Compound, Functional, Result
Tl knocked out of GaSb at +2.2% strain, PBEsol Born-Oppenheimer dynamics with relativistic knock-on kinematics, least electron energy that displaces 376 keV
Ge knocked out of GaN at −2% strain, VASP (LDA), least electron energy that displaces 588 keV; energy of the Frenkel pair 12.6 eV; barrier against return 1.11 eV; pair's relaxation volume 16.8 Å³